First-principles data

Task: estimate the r2SCAN+rVV10 result for trigonal lithium hafnium chloride (P3̄1c, trigonal).
Answer: absolute value of the nuclear quadrupole coupling constant of chlorine 9.53 MHz and highest NQR transition frequency for Cl 4.77 MHz

Task: estimate the DFT-r2SCAN result for tetragonal Ga4 Pt1 Sn2 Sr2 (I4/mmm, tetragonal).
Answer: absolute value of the nuclear quadrupole coupling constant of gallium 15.3 MHz, highest NQR transition frequency for Ga 8.10 MHz, V_zz at the Sn nucleus 1.27 ×10²¹ V/m² and (V_xx − V_yy)/V_zz at the Sn site 0.00

Q: What does r2SCAN+rVV10 give for C32H30Mn2N2O10 (P-1)?
A: The absolute value of the nuclear quadrupole coupling constant of manganese is 25.5 MHz and the highest NQR transition frequency for Mn is 7.08 MHz.

Q: What does r2SCAN+rVV10 give for monoclinic ordered Rb₀.₅K₁.₅ThTe₃ (C2/m, monoclinic)?
A: The absolute value of the nuclear quadrupole coupling constant of thorium is 828 MHz and the highest NQR transition frequency for Th is 228 MHz.

Q: What does DFT-r2SCAN give for orthorhombic Ba1 Ge4 La1 Ni2 (Amm2, orthorhombic)?
A: The absolute value of the nuclear quadrupole coupling constant of lanthanum is 16.3 MHz and the highest NQR transition frequency for La is 3.35 MHz.

Task: estimate the DFT-r2SCAN result for tetragonal Ca2 Ge3 In1 Pd4 (P4̄m2, tetragonal).
Answer: absolute value of the nuclear quadrupole coupling constant of indium 153 MHz and highest NQR transition frequency for In 25.4 MHz

Q: What does DFT-r2SCAN give for tetragonal La1 Nb1 O1 P1 (P4/nmm, tetragonal)?
A: The absolute value of the nuclear quadrupole coupling constant of niobium is 49.6 MHz, the highest NQR transition frequency for Nb is 8.27 MHz, the V_zz at the P nucleus is -0.62 ×10²¹ V/m², the (V_xx − V_yy)/V_zz at the P site is 0.00, the V_zz at the O nucleus is 1.08 ×10²¹ V/m² and the (V_xx − V_yy)/V_zz at the O site is 0.00.

Task: estimate the r2SCAN+rVV10 result for orthorhombic Ca2 Sb2 Zn1 (Ibam, orthorhombic).
Answer: absolute value of the nuclear quadrupole coupling constant of zinc 4.36 MHz, highest NQR transition frequency for Zn 1.31 MHz, V_zz at the Sb nucleus -14.4 ×10²¹ V/m², (V_xx − V_yy)/V_zz at the Sb site 0.38, absolute value of the nuclear quadrupole coupling constant of antimony 189 MHz and highest NQR transition frequency for Sb 55.3 MHz

Task: estimate the DFT-r2SCAN result for CaLaPd5P2 (P4/mmm).
Answer: absolute value of the nuclear quadrupole coupling constant of lanthanum 27.9 MHz, highest NQR transition frequency for La 5.97 MHz, V_zz at the P nucleus 7.68 ×10²¹ V/m² and (V_xx − V_yy)/V_zz at the P site 0.00

Task: estimate the DFT-r2SCAN result for anti-K2NiF4-type Ca₄As₂O.
Answer: absolute value of the nuclear quadrupole coupling constant of oxygen 2.37 MHz and highest NQR transition frequency for O 0.710 MHz

Q: What does DFT-r2SCAN give for FrAgGeF6 (P312)?
A: The absolute value of the nuclear quadrupole coupling constant of germanium is 0.361 MHz, the highest NQR transition frequency for Ge is 0.060 MHz, the V_zz at the F nucleus is 12.8 ×10²¹ V/m² and the (V_xx − V_yy)/V_zz at the F site is 0.24.

Q: What does DFT-r2SCAN give for rhombohedral Bi1 O6 Rh1 Sr3 (R3̄c, rhombohedral)?
A: The absolute value of the nuclear quadrupole coupling constant of bismuth is 34.7 MHz, the highest NQR transition frequency for Bi is 5.79 MHz, the V_zz at the Rh nucleus is 1.46 ×10²¹ V/m², the (V_xx − V_yy)/V_zz at the Rh site is 0.00, the V_zz at the O nucleus is 6.41 ×10²¹ V/m² and the (V_xx − V_yy)/V_zz at the O site is 0.66.

Task: estimate the DFT-r2SCAN result for monoclinic C1 Ca2 Co2 P2 (C2/m, monoclinic).
Answer: absolute value of the nuclear quadrupole coupling constant of cobalt 32.5 MHz, highest NQR transition frequency for Co 6.97 MHz, V_zz at the C nucleus -3.35 ×10²¹ V/m², (V_xx − V_yy)/V_zz at the C site 0.02, V_zz at the P nucleus 3.05 ×10²¹ V/m² and (V_xx − V_yy)/V_zz at the P site 0.64

Q: What does DFT-r2SCAN give for Na3AlAs2 (Ibam)?
A: The absolute value of the nuclear quadrupole coupling constant of arsenic is 60.7 MHz and the highest NQR transition frequency for As is 30.5 MHz.

Q: What does DFT-r2SCAN give for hexagonal Al1 Bi2 Ti6 (P6̄2m, hexagonal)?
A: The absolute value of the nuclear quadrupole coupling constant of bismuth is 105 MHz and the highest NQR transition frequency for Bi is 17.4 MHz.

Q: What does DFT-r2SCAN give for rhombohedral H6 K2 O6 Po1 (R3̄, rhombohedral)?
A: The absolute value of the nuclear quadrupole coupling constant of hydrogen is 0.241 MHz and the highest NQR transition frequency for H is 0.183 MHz.